Calculated properties

When FePdPt2Ni4 in P-4m2 is calculated with EAM (force field), the cell volume (Z = 2) is 195.2 Å³.
We ran DFT-HSE06 on cesium silicofluoride (Cs<sub>2</sub>SiF<sub>6</sub>) in Fm-3m and found that its cell volume is 733.7 Å³, its number of formula units Z is 4 and its volume per atom is 20.38 Å³.
We ran MACE-MPA-0+D3(BJ) (machine-learned potential) on Y<sub>2</sub>InGaO<sub>6</sub> in R3 and found that its cell volume (hexagonal axes) is 390.7 Å³ and its number of formula units Z is 3.
We ran DFT-r2SCAN on CeRhCd<sub>2</sub> in Cmcm and found that its cell volume (Z = 4) is 354.7 Å³.